Calculated properties

- silylsodium in P6₃mc, hexagonal: r²SCAN conventional cell volume (Z = 2) 177.6 Å³
- tripotassium orthovanadate in I-42m, tetragonal: r2SCAN+rVV10 conventional cell volume 289.8 Å³, number of formula units Z 2
- Ca2Nb2O7 in P21: HSE conventional cell volume 559.7 Å³, number of atoms in the cell 44
- Pt3 Ta1 in Pm-3m, cubic: LDA conventional cell volume 60.96 Å³, number of atoms in the cell 4
- Ba7 O21 Ta6 in C2/m, monoclinic: r²SCAN conventional cell volume 1065 Å³, number of formula units Z 2
- tungstia in P2₁/c, monoclinic: r2SCANh conventional cell volume (16 atoms) 211.7 Å³
- Au4Be2Bi in Cmcm: r²SCAN conventional cell volume (Z = 4) 481.6 Å³
- double perovskite Ba₂NiOsO₆: SevenNet-0 (machine-learned potential) conventional cell volume 542.7 Å³, number of formula units Z 4, volume per atom 13.57 Å³
- BiSb3O9 in P21/m: r2SCAN+rVV10 conventional cell volume 327.1 Å³, number of formula units Z 2
- Ba2 Cu2 S5 Th1 in C2/m, monoclinic: r²SCAN conventional cell volume (20 atoms) 480.0 Å³
- Bi2 Ga1 Tl1 in P4/mmm, tetragonal: SCAN conventional cell volume 115.3 Å³, number of formula units Z 1
- calcium metavanadate in C2/m, monoclinic: HSE conventional cell volume (Z = 2) 272.3 Å³, volume per atom 15.13 Å³